DFT results

Calculations on antifluorite K2Se (space group Fm-3m) with r²SCAN and r²SCAN+rVV10 yield a highest polar longitudinal frequency of 173 cm-1.

Calculations on potassium cuprate(III) (space group Cmcm) (evaluated at temperature T = 600 K) with DFT (r2SCAN) yield a lattice thermal conductivity (a) of 0.89 W/(m K), a lattice thermal conductivity (b) of 1.5 W/(m K) and a lattice thermal conductivity (c) of 6.7 W/(m K).